First-principles data

MgCu2SiSe4 (Pmn21) by r2SCAN => maximum distance from Mg to its first-shell neighbors 2.606 Å